Calculated properties

With r2SCAN+rVV10 with HSE06 band edges, we obtain for H at an interstitial site in V<sub>2</sub>O<sub>5</sub> (Cmcm, orthorhombic) (remark: further charges may be stable) a (+1/0) CTL above the VBM of 2.98 eV and a (+1/0) CTL below the CBM of 0.72 eV.
Calculations on Mg<sub>2</sub>Au<sub>9</sub> (001) (C2/m, monoclinic) (6.2 Å thin film) with DFT (r2SCAN) yield a vacuum work function of 4.90 eV.
Calculations on BaRhIrB<sub>2</sub> (I-4m2, tetragonal) with DFT (r2SCAN) yield an electric field gradient V<sub>zz</sub> at Ba of -21.0 ×10²¹ V/m², an asymmetry parameter of the electric field gradient at Ba of 0.00, a Ba quadrupolar coupling magnitude of 120 MHz, a highest-frequency Ba NQR line of 59.8 MHz, an electric field gradient V<sub>zz</sub> at Rh of 9.79 ×10²¹ V/m² and an asymmetry parameter of the electric field gradient at Rh of 0.00.
With DFT (r2SCAN), we obtain for Y2MgZn6 (P-3m1) an interband ε<sub>2</sub> at 0.5 eV of 121, an interband ε<sub>2</sub> at 0.75 eV of 59, an interband ε<sub>2</sub> at 1 eV of 44, an interband ε<sub>2</sub> at 1.25 eV of 28, an interband ε<sub>2</sub> at 1.5 eV of 19 and an interband ε<sub>2</sub> at 2 eV of 9.6.
With DFT (r2SCAN), we obtain for WGa<sub>2</sub> (Cmcm, orthorhombic) an average volume per atom of 15.1 Å³/atom.
With DFT (r2SCAN), we obtain for Pd5PtAg6 (Immm) a ρλ figure of merit along the worst transport axis of 15.2 ×10⁻¹⁶ Ω m².
Calculations on Cs<sub>2</sub>HgGeS<sub>4</sub> (C2, monoclinic) (lattice fixed to that of Cs<sub>2</sub>HgSnS<sub>4</sub>) with DFT (r2SCAN) yield a calculated bandgap energy of 2.26 eV.
With r2SCAN with HSE06 band edges, we obtain for La on Sr's site in SrAgAsO4 (Cmcm) (in equilibrium with the phases into which the crystal would decompose) a formation energy ΔE<sub>f</sub> with the Fermi level at the center of the bandgap of 0.80 eV.
With DFT (r2SCAN), we obtain for Hf<sub>2</sub>ZrIrAu<sub>2</sub>Ga<sub>3</sub> (Amm2, orthorhombic) an E<sub>f</sub> of -0.72 eV per atom.
With r2SCAN+rVV10 shifted to the HSE06 gap, we obtain for Tl<sub>2</sub>TcI<sub>4</sub>Cl<sub>2</sub> (C2/m, monoclinic) a n(589 nm) at 52° from the a axis of 2.77, a 589 nm refractive index for polarization 13° off the c-axis of 3.29 and a n<sub>b</sub>(589 nm) of 3.45.
With DFT (r2SCAN), we obtain for Ru<sub>6</sub>AlSi<sub>5</sub> (Immm, orthorhombic) a perceptual lightness L* of 68, an a* coordinate in CIELAB color space of -1, a b* (CIELAB color) of -3 and a CIE 1976 a,b chroma of 3.
With r2SCAN+U+rVV10, we obtain for CsNiVBr<sub>6</sub> (C2, monoclinic) a Ni magnetic moment of 1.63 μB and a V magnetic moment of -1.85 μB.